Computed values

Ta2Te (P4/nmm) by DFT (r2SCAN) -> unit-cell volume (Z = 2) 133.2 Å³
monoclinic La2ZnFeO6 (No. 14) by r2SCAN+U -> unit-cell volume (20 atoms) 241.6 Å³
rhombohedral Ca2MgZn3 (No. 166) by hybrid DFT (HSE06) -> unit-cell volume (hexagonal axes) 405.7 Å³, number of formula units Z 3, volume per atom 22.54 Å³
tetragonal TaNbRh6 (No. 123) by DFT (PBEsol) -> unit-cell volume (8 atoms) 113.7 Å³
tetragonal CdAs2 (No. 98) by DFT (r2SCAN) -> unit-cell volume 305.1 Å³, number of formula units Z 4
hexagonal Ti4MgC2P (No. 187) by OFR2 -> unit-cell volume (Z = 1) 111.5 Å³
rhombohedral GeS (No. 160) by DFT-LDA -> unit-cell volume (hexagonal axes, Z = 3) 114.8 Å³
orthorhombic HfNb2Si (No. 63) by DFT (r2SCAN) -> unit-cell volume 289.1 Å³, number of formula units Z 4
monoclinic AgMnF5 (No. 15) by DFT (r2SCAN) -> unit-cell volume (28 atoms) 408.2 Å³, volume per atom 14.58 Å³
hexagonal Rh2B (No. 194) by DFT (r2SCAN) -> unit-cell volume 69.00 Å³, number of atoms in the cell 6, volume per atom 11.50 Å³
orthorhombic Mg2Zn2STe3 (No. 25) by r2SCAN-L -> unit-cell volume 224.8 Å³, number of formula units Z 1
rhombohedral CdInAsS (No. 160) by r2SCAN+rVV10 -> unit-cell volume (hexagonal axes) 319.9 Å³, number of formula units Z 3, volume per atom 26.66 Å³
trigonal TiNb2Ru3 (No. 164) by SevenNet-l3i5 (machine-learned potential) -> unit-cell volume 94.19 Å³, number of atoms in the cell 6
rhombohedral Mo6NiS8 (No. 148) by DFT (PBEsol) -> unit-cell volume (hexagonal axes, Z = 3) 764.4 Å³
cubic CdSe (No. 225) by DFT-LDA -> unit-cell volume (Z = 4) 172.0 Å³, volume per atom 21.49 Å³
monoclinic WNbVCrC3 (No. 6) by DFT (PBEsol) -> unit-cell volume 145.2 Å³, number of atoms in the cell 14, volume per atom 10.37 Å³